First-principles data

Calculations on BaSrBiInO$_6$ in #134 with DFT (r2SCAN) yield a cell volume per atom of 15 Å3/atom. With DFT (r2SCAN), we obtain for La4PdGa in C2/c a mean atoms-in-molecules (AIM) charge on La of 0.76 e, a mean atoms-in-molecules (AIM) charge on Pd of -1.38 e and a mean atoms-in-molecules (AIM) charge on Ga of -1.66 e. With DFT (r2SCAN), we obtain for Ni$_4$IrZn$_3$ in #51 an Im ε$_{inter}$ at ħω = 3 eV of 11 and an Im ε$_{inter}$ at ħω = 5 eV of 7.2. With r2SCAN+U, we obtain for Rb3ZnNi2F9 in P-3m1 an E above hull of 2 meV per atom and a ρ of 4.95 g cm⁻³. With DFT (r2SCAN), we obtain for TiMnO$_4$ in #14 (-1% biaxial strain in the (001) plane) a directional harmonic mean hole mass ⟨1/m$_h$*⟩⁻¹ of 1.900 m_0, a largest single-site spin moment (m$_{max}$) of 2.736 Bohr magnetons, an energy difference ΔE with respect to the unstrained lattice of 2.926 meV per atom and an average in-plane stress (σ$_{xx}$ + σ$_{yy}$)/2 (tensile > 0) of -4.435 GPa. Calculations on the H interstitial in a-Si$_3$N$_4$ with hybrid DFT (HSE06) (remark: this method failed its lab check in oxides; a learned potential made the glass) yield a standard deviation of the thermodynamic transition level ε(+1/-1) with respect to the VBM, over sites of 0.45 eV. Calculations on orthorhombic NaMnO$_2$ (start: r²SCAN) with G₀W₀@r2SCAN yield a r2SCAN+G0W0 band gap of 3.15 eV, a minimum direct quasiparticle gap within a single spin channel (G_0W_0, r²SCAN starting point) of 3.22 eV, a splitting between majority- and minority-spin conduction band minima in r²SCAN-based G0W0 of 0.00 eV and a valence band edge spin splitting (G0W0 on r2SCAN) of 0.00 eV. Calculations on SrEuSi$_2$N$_4$ in #82 with r2SCAN shifted to the HSE06 gap yield a n(0) of 2.16, a high-frequency dielectric constant of 4.66, a real part of the complex refractive index at 589 nm of 2.23, a static electronic birefringence of 0.065, a birefringence Δn at 589 nm of 0.078 and an Abbe value of 17. With DFT (r2SCAN), we obtain for K$_2$W$_2$O$_7$ in #14 an effective mass m$_n$* for electrons 8° away from [10$\bar{1}$] of 1.2 m_0 and a conduction-band effective mass 25° off the bc-plane normal of 1.4 m_0. With r2SCAN+U+rVV10, we obtain for MnBr$_2$Cl in #52 a magnetization M of 1.0 μ_B/atom. Calculations on Pt$_8$In$_2$P in #123 with DFT (r2SCAN) yield a worst-axis resistivity scaling figure of merit ρ$_0$ × λ of 31.8 ×10⁻¹⁶ Ω m². Calculations on Hf$_2$RhPt in #63 with DFT (r2SCAN) yield an Im ε$_{inter}$ at ħω = 3 eV of 13 and an Im ε$_{inter}$ at ħω = 5 eV of 13. With DFT (r2SCAN), we obtain for La$_3$Co$_2$In$_3$ in #189 a La 5d partial density of states at the Fermi level per eV per La atom of 0.50, a La 4f partial density of states at the Fermi level per eV per La atom of 0.069, a Co 3d partial density of states at the Fermi level per eV per Co atom of 0.30, an In 5s partial density of states at the Fermi level per eV per In atom of 0.019 and an In 5p partial density of states at the Fermi level per eV per In atom of 0.44. Calculations on Sr3Ni4Sn4 in Immm with DFT (r2SCAN) yield a Fermi-level density of states of 0.66 per eV per atom. In the lab, BaAg2GeS4 (tetragonal, I-42m) shows a density of 4.93 g/cm³ (calculated from X-ray cell). With DFT (r2SCAN), we obtain for BaAg2GeS4 in I222 (no spin) a ρ of 4.81 g cm⁻³ and a crystal binding energy relative to isolated atoms of 3.87 eV/atom. Calculations on SnVSbO$_6$ in #163 with r2SCAN+U yield a largest local spin moment inside an integration sphere of 1.53 Bohr magnetons. With HSE06+SOC, we obtain for In0.375Ga0.625As0.375P0.625/Al0.9375Ga0.0625As on GaAs(001) a conduction band offset (Al$_{0.9375}$Ga$_{0.0625}$As relative to In$_{0.375}$Ga$_{0.625}$As$_{0.375}$P$_{0.625}$) of 0.126 eV, a valence band offset (In$_{0.375}$Ga$_{0.625}$As$_{0.375}$P$_{0.625}$ relative to Al$_{0.9375}$Ga$_{0.0625}$As) of 0.282 eV, a computed energy gap of In$_{0.375}$Ga$_{0.625}$As$_{0.375}$P$_{0.625}$ of 1.560 eV and a computed energy gap of Al$_{0.9375}$Ga$_{0.0625}$As of 1.968 eV. With DFT (r2SCAN), we obtain for Gd3ZnAlS7 in P63 (at 300 K) a phonon frequency at which cumulative κ$_{lat}$ reaches 50% of the total of 38 cm-1 and a phonon frequency at which cumulative κ$_{lat}$ reaches 90% of the total of 88 cm-1. Calculations on Ni$_3$Pt in #44 with DFT (r2SCAN) yield a N(E$_F$) including spin-orbit coupling of 1.06 per eV per atom and an atomisation energy per atom including spin-orbit effects of 4.73 eV/atom. Calculations on SbGa$_4$PAs$_4$ in #160 with PET-MAD-S 1.6 (machine-learned potential) yield a cell volume per atom of 24 Å3/atom. Calculations on YZn$_2$Ga(10$\bar{1}$0) surface in #194 (11.1 Å film) with r2SCAN-L yield an average DOS within approximately ±0.2 eV of the Fermi level of 0.345 states/eV per atom. With r2SCAN+SOC, we obtain for SrCa$_4$P$_8$ in #12 a VB spin splitting of 0.00 meV, a valence-band linear Rashba/Dresselhaus spin-splitting coefficient of 0.00 eV Å, a conduction-band spin splitting Δ$_c$ of 0.00 meV and a k-linear conduction-band spin-splitting coefficient of 0.00 eV Å. When UGa3 (Pm-3m) is measured, the ordered moment is 0.95 μB (Cu3Au type, for U, 27 K, neutron diffraction). Calculations on UGa$_3$ in #221 with DFT (LDA) yield an average DOS within approximately ±0.4 eV of the Fermi level of 1.343 states/eV per atom and a largest single-site spin moment (m$_{max}$) of 1.694 Bohr magnetons. Calculations on a C-on-O substitution in Ca$_4$P$_6$O$_{19}$ in #2 (site 2i at 0.39 0.73 0.72) with r2SCAN with HSE06 band edges yield a (-2/-1) defect level above the top of the valence band of 4.50 eV and a (-2/-1) defect level below the bottom of the conduction band of 2.93 eV. Calculations on K$_4$TlPu$_3$Se$_8$ in #166 with r2SCAN+rVV10 yield an unscreened plasma frequency of 1.17 eV, a Fermi-surface rms average of v$_F$ of 1.17 ×10⁵ m/s, a ρ$_{0λ}$ product of 63.6 ×10⁻¹⁶ Ω m², a lowest plasma frequency ω$_p$ of 0.10 eV, a largest principal plasma frequency of 1.43 eV and a resistivity scaling figure of merit ρλ for the best axis of 42.6 ×10⁻¹⁶ Ω m². With hybrid DFT (HSE06), we obtain for Na$_6$OTe$_2$ in #164 a computed electronic band gap of 2.2 eV. With r2SCAN+rVV10, we obtain for hexagonal WN (10$\bar{1}$2)/hexagonal YInO$_3$ (10$\bar{1}$0) a shortest interatomic distance across the interface of 1.84 angstrom and an interface dipole of 1.58 eV. Calculations on Au$_2$In$_2$Bi in #36 with DFT (r2SCAN) yield a ΔE$_f$ of -0.1 eV/atom. With hybrid DFT (HSE06), we obtain for CeGdGa2I2 in P3m1 a computed minimum direct band gap of 0.42 eV. Calculations on Sr2NiOsO6 in R-3 with r2SCAN+U yield a ΔE$_f$ of -2.2 eV/atom. With r2SCAN+U, we obtain for BaCu2(PO4)2 in P-1 an occupation n_5p per Ba atom of 6.0, a barycentre of the filled part of the Ba 5p band referenced to the valence band edge E$_v$ of -10.42 eV, an occupation n_3d per Cu atom of 9.2, a barycentre of the filled part of the Cu 3d band referenced to the valence band edge E$_v$ of -3.04 eV, an occupation n_3p per P atom of 1.0 and a barycentre of the filled part of the P 3p band referenced to the valence band edge E$_v$ of -5.07 eV. Experimentally, unstrained LiNbO2 (hexagonal, P63/mmc) has a = 2.906, c = 10.447 Å (X-ray powder diffraction). Calculations on lithium niobite (LiNbO$_2$) (-1% uniaxial strain along [11-20]) with DFT (r2SCAN) yield a cell length c of 10.45 angstrom, a ρ of 5.784 g cm⁻³, an average nearest-neighbor distance of 2.107 angstrom, a d$_{min}$(Nb–first shell) of 2.129 angstrom, a distance from Nb to its farthest first-shell neighbor of 2.140 angstrom and a mean strain normal to the load axis of 0.192 %.